* PdCr₂O₄ (space group P1̄): DFT-r2SCAN unit cell volume (Z = 1) 77.70 Å³, volume per atom 11.10 Å³
* orthorhombic YF3 (space group Pnma): BEEF-vdW conventional cell volume (16 atoms) 212.2 Å³, volume per atom 13.26 Å³
* Cs2PtC2 (space group P-3m1): PET-MAD-S 1.6 (machine-learned potential) unit cell volume 144.9 Å³, number of atoms in the cell 5, volume per atom 28.97 Å³
* Sn₃Ge (space group P4̄m2): DFT-r2SCAN unit-cell volume 128.2 Å³, number of atoms in the cell 4